| formula | space group | method | result |
|---|---|---|---|
| trigonal Ag$_2$PbS$_2$ | P$\bar{3}$m1, trigonal | r2SCAN meta-GGA | conventional cell volume (5 atoms) 111.4 Å³; volume per atom 22.28 Å³ |
| Sc4ON3 | Pm-3m | r2SCAN meta-GGA | conventional cell volume 89.76 Å³; number of atoms in the cell 8; volume per atom 11.22 Å³ |